scandium rhodium telluride ScRhTe (space group F-43m, No. 216) | hybrid DFT (HSE06) | computed energy gap: 0.99 eV
Ti3TaO8 (space group P1) | r²SCAN+U | computed energy gap: 0.77 eV
gamma-P3N5 (space group Imm2, No. 44) | AM05 | computed energy gap: 2.62 eV; vs measured: P3N5 (amorphous): optical gap = 5.1 eV (film, approximate value)
calcium cobalt phosphide CaCoP (space group C2/m, No. 12) | DFT (r2SCAN) | computed energy gap: 0.00 eV
potassium cadmium phosphide K4CdP2 (space group R-3m, No. 166), in the K4CdAs2 lattice | DFT (LDA) | computed energy gap: 0.73 eV
strontium calcium fluoride Sr3CaF8 (space group I4/mmm, No. 139) | hybrid DFT (HSE06) | computed energy gap: 9.05 eV
(100) intermetallic SrAu5Zn surface (space group I-4m2, No. 119), thickness t = 7.1 Å | DFT (r2SCAN) | computed energy gap: 0.00 eV
gold germanide Au7Ge (space group Fm-3m, No. 225) | sX-LDA | computed energy gap: 0.00 eV
barium cadmium titanium oxide BaCd2Ti2O7 (space group Imm2, No. 44) | hybrid DFT (HSE06) | computed energy gap: 3.28 eV
ZrHI3 (space group Ima2) | hybrid DFT (HSE06) | computed energy gap: 2.75 eV
scandium indium sulfide Sc2InS, thin film exposing the (11-20) face, thickness: approx. 9 Å, indexing: ordered cell, substitution: O for outermost S | hybrid DFT (HSE06) | computed energy gap: 0.00 eV
BaLiTeF (space group P4/nmm, No. 129) | RS-DDH | computed energy gap: 3.88 eV
intermetallic TaNb (space group Cmme, No. 67) | r²SCAN+SOC | computed energy gap: 0.00 eV
(101) AlNiNO surface (space group P4/nmm, No. 129), thickness t = 15.6 Å | hybrid DFT (HSE06) | computed energy gap: 0.00 eV
Ag2SrSiSe2S2 (space group C2, No. 5) | DFT (r2SCAN) | computed energy gap: 0.86 eV
radium vanadium sulfide RaVS3 (space group Cmc2_1, No. 36) | hybrid DFT (HSE06) | computed energy gap: 1.95 eV
intermetallic ZrRhBi (space group F-43m, No. 216) | QSGW | computed energy gap: 1.24 eV
Bi2TeO6 (space group Cmce) | DD-r²SCANH with spin-orbit coupling | computed energy gap: 3.38 eV
intermetallic V4Pd3Pt (space group Fmm2, No. 42), in the Ti4Pd3Pt lattice | DFT (r2SCAN) | computed energy gap: 0.00 eV
silver tin selenide Ag2SnSe2 (space group R-3m, No. 166) | hybrid DFT (HSE06) | computed energy gap: 0.00 eV
C9H14F6N2O4 (space group P2_1, No. 4) | r²SCAN+D3(BJ) | computed energy gap: 5.33 eV
potassium lutetium oxide KLuO2 (space group R-3m, No. 166) | hybrid DFT (HSE06) | computed energy gap: 5.45 eV
MoSi2-type Hf2Cu (space group I4/mmm) | DFT (r2SCAN) | computed energy gap: 0.00 eV
calcium bismuth arsenide Ca4BiAs2 (space group I-42d, No. 122) | r²SCAN+rVV10 | computed energy gap: 0.00 eV
intermetallic LaZrNi4Ga2 (space group P-6m2, No. 187) | AM05 | computed energy gap: 0.00 eV
hafnium molybdenum oxide HfMoO4 (space group Cmmm, No. 65) | DFT (r2SCAN) | computed energy gap: 0.00 eV
AuSiP (space group R3m) | hybrid DFT (HSE06) | computed energy gap: 1.38 eV
LaPdGe (space group P63/mmc) | HSE03+SOC | computed energy gap: 0.00 eV
NaCuPdF6 (space group P42nm) | hybrid DFT (HSE06) | computed energy gap: 0.00 eV
Sr5Mn4O13C (space group Pm, No. 6) | hybrid DFT (HSE06) | computed energy gap: 3.32 eV
Cs2Si2Te2Se3 (space group P2_13, No. 198) | hybrid DFT (HSE06) | computed energy gap: 2.67 eV
lead sulfide PbS (space group P6_3/mmc, No. 194), (11-20) surface, thickness t = 4.1 Å | hybrid DFT (HSE06) | computed energy gap: 2.11 eV; vs measured: PbS (phase not stated): band gap = 0.4 eV (298 K, depends on assumed effective masses, p-n junction measurements)